{"formula": "C3 Ge4 Si1", "sg": "R3m, #160", "xc": "r2SCAN", "unit cell volume (hexagonal axes, 24 atoms) [Å³]": 363.5}
{"formula": "anatase TiO2", "sg": "I41/amd, #141", "xc": "PBE", "volume of the unit cell (Z = 4) [Å³]": 140.4}
{"formula": "TaH2", "sg": "P63mc", "xc": "PBEsol", "cell volume [Å³]": 45.24, "number of formula units Z": 2}
{"formula": "Hf1 Pt1 Zn2", "sg": "Fm-3m, #225", "xc": "PBEsol", "unit cell volume [Å³]": 241.6, "number of atoms in the cell": 16}
{"formula": "Br7 Mn2 Ru1", "sg": "P2/c, #13", "xc": "r²SCAN+U+rVV10", "conventional cell volume [Å³]": 1070, "number of formula units Z": 4}
{"formula": "TiFe2Ni3O8", "sg": "C2/m", "xc": "CHGNet 0.3.0 (machine-learned potential)", "volume of the unit cell (28 atoms) [Å³]": 307.1}
{"formula": "SnSb2As2", "sg": "R-3m", "xc": "rev-vdW-DF2", "unit cell volume (hexagonal axes) [Å³]": 381.8, "number of formula units Z": 3}
{"formula": "LuRu", "sg": "Pm-3m", "xc": "PBEsol", "unit cell volume (Z = 1) [Å³]": 35.60}
{"formula": "Ge1 Hf1 O3", "sg": "Pm-3m, #221", "xc": "PBE", "conventional cell volume [Å³]": 68.68, "number of formula units Z": 1, "volume per atom [Å³]": 13.74}
{"formula": "Ge3 In1 Ni4", "sg": "Im-3m, #229", "xc": "PET-OMat-S (machine-learned potential)", "unit cell volume [Å³]": 220.3, "number of formula units Z": 2}
{"formula": "S1 Se3 Sr6 Te2", "sg": "C2/m, #12", "xc": "PBEsol", "conventional cell volume [Å³]": 750.8, "number of formula units Z": 2}
{"formula": "Cu2CdGeTeSe3", "sg": "Cm", "xc": "r²SCAN+rVV10", "unit cell volume (Z = 2) [Å³]": 385.0}
{"formula": "Cu1 H2 O6 Se2", "sg": "P21/c, #14", "xc": "r2SCAN", "unit cell volume (22 atoms) [Å³]": 277.0}
{"formula": "Na3CrO4", "sg": "Pmn21", "xc": "PBE", "volume of the conventional unit cell (16 atoms) [Å³]": 243.8}
{"formula": "Cd4 Hg1 Te5", "sg": "Imm2, #44", "xc": "r2SCAN", "volume of the conventional unit cell (20 atoms) [Å³]": 706.4, "volume per atom [Å³]": 35.32}
{"formula": "Mg(H2PO2)2·6H2O", "sg": "P42/nmc, #137", "xc": "r²SCAN+rVV10", "volume of the unit cell [Å³]": 527.8, "number of formula units Z": 2, "volume per atom [Å³]": 9.100}
{"formula": "Ca1 P1 Sr1", "sg": "P2/m, #10", "xc": "r²SCAN+D3(BJ)", "cell volume V (Z = 2) [Å³]": 227.6}
{"formula": "Sr4Au9Ga13", "sg": "P-6m2", "xc": "r2SCAN", "unit-cell volume [Å³]": 528.1, "number of atoms in the cell": 26}
{"formula": "AlScGaN3", "sg": "I4mm", "xc": "PBEsol", "unit cell volume (12 atoms) [Å³]": 116.8, "volume per atom [Å³]": 9.733}
{"formula": "Co4 Pd3", "sg": "C2/m, #12", "xc": "PBEsol", "unit-cell volume [Å³]": 173.8, "number of formula units Z": 2, "volume per atom [Å³]": 12.42}
{"formula": "pyrite-type PdS2", "xc": "MACE-MPA-0 (machine-learned potential)", "cell volume V [Å³]": 208.3, "number of formula units Z": 4}
{"formula": "NbSiC2", "sg": "P-4m2", "xc": "PBE", "cell volume V (4 atoms) [Å³]": 49.83}
{"formula": "Ge4 N8 Si1 Sn1", "sg": "Pm, #6", "xc": "r2SCAN", "unit cell volume [Å³]": 176.3, "number of formula units Z": 1}
{"formula": "cubic PbTiO3", "xc": "RPBE", "unit cell volume [Å³]": 64.15, "number of formula units Z": 1, "volume per atom [Å³]": 12.83}